Computed values

Crystal & Symmetry & Method & Cohesive energy correction ΔE$_{coh}$ from AFQMC [eV/atom] \\
\hline
rhombohedral SbSiSe$_{3}$ & R$\bar{3}$ & AFQMC on cohesion (against r2SCAN+rVV10) & -0.08 \\
monoclinic SiAsS & C2/m & AFQMC on cohesion (against r2SCAN+rVV10) & -0.06 \\